Simulation summary

[DFT-PBEsol] monoclinic ordered PdGe0.5Si0.5 [P2_1, No. 4]: unit-cell volume = 119.4 Å³, number of atoms in the cell = 8
[DFT-HSE06] tetragonal Al4AuCuHf6 [I4/mmm, No. 139]: unit-cell volume (Z = 2) = 444.3 Å³, volume per atom = 18.51 Å³
[DFT (LDA)] rhombohedral AlBNAs [R3m, No. 160]: unit-cell volume (hexagonal axes, Z = 3) = 145.9 Å³
[DFT-r2SCAN] Tl3Mg2F7 [I4/mmm]: unit-cell volume = 364.8 Å³, number of atoms in the cell = 24, volume per atom = 15.20 Å³
[DFT (LDA)] cubic Ba3RaO4 [Pm-3m, No. 221]: unit-cell volume = 164.8 Å³, number of atoms in the cell = 8
[r2SCAN+U+rVV10] monoclinic CuMgO4H4 [P2_1/c, No. 14]: unit-cell volume = 307.6 Å³, number of formula units Z = 4
[DFT-r2SCAN] orthorhombic Ti2Ta [Cmmm, No. 65]: unit-cell volume = 208.7 Å³, number of formula units Z = 4
[DFT-r2SCAN] cubic Sm3Sb5O12 [I-43m, No. 217]: unit-cell volume = 1310 Å³, number of atoms in the cell = 80
[GFN1-xTB (tight binding)] rhombohedral ordered In0.5Ga0.25Al0.25P [R3m, No. 160]: unit-cell volume (hexagonal axes, 24 atoms) = 573.2 Å³
[DFT-r2SCAN] monoclinic GaAgCoLa2 [P2_1/m, No. 11]: unit-cell volume (Z = 2) = 244.6 Å³, volume per atom = 24.46 Å³
[DFT-PBEsol] tetragonal USbBi [P4/nmm, No. 129]: unit-cell volume (Z = 2) = 163.2 Å³
[SevenNet-0 (machine-learned potential)] monoclinic IrK2Cl2Br4 [C2/m, No. 12]: unit-cell volume = 571.2 Å³, number of formula units Z = 2, volume per atom = 31.73 Å³
[r2SCAN+D3(BJ)-ATM] monoclinic GaInAl2TeSe3 [Cm, No. 8]: unit-cell volume = 443.4 Å³, number of formula units Z = 2
[optB88-vdW] trigonal ordered MoS0.5Te1.5 [P3m1, No. 156]: unit-cell volume = 147.2 Å³, number of atoms in the cell = 6, volume per atom = 24.53 Å³
[BEEF-vdW] Ba4PtPd [C2/m]: unit-cell volume (Z = 2) = 569.0 Å³
[DFT-r2SCAN] HgGa4Sb4Te [R3m]: unit-cell volume (hexagonal axes) = 900.3 Å³, number of formula units Z = 3
[rev-vdW-DF2] C49 titanium disilicide [Cmcm, No. 63]: unit-cell volume (12 atoms) = 173.3 Å³
[OFR2] B82 InNi2: unit-cell volume = 80.82 Å³, number of formula units Z = 2, volume per atom = 13.47 Å³
[DFT-r2SCAN] Cs2PdH4 [I4/mmm]: unit-cell volume = 347.2 Å³, number of atoms in the cell = 14
[mBEEF] cubic VGaBa2O6 [Fm-3m, No. 225]: unit-cell volume = 498.0 Å³, number of formula units Z = 4
[DFT-r2SCAN] tetragonal Zr2SiAsSeS [P-4m2, No. 115]: unit-cell volume (12 atoms) = 221.0 Å³
[DFT-r2SCAN] orthorhombic Co2Y3Ge7 [Cmmm, No. 65]: unit-cell volume (Z = 2) = 434.9 Å³
[PET-OMat-S (machine-learned potential)] hexagonal zirconium mononitride (ZrN) [P6_3/mmc, No. 194]: unit-cell volume = 48.61 Å³, number of atoms in the cell = 4
[DFT-r2SCAN] rhombohedral Ga2Co4FeV [R-3m, No. 166]: unit-cell volume (hexagonal axes, Z = 3) = 279.8 Å³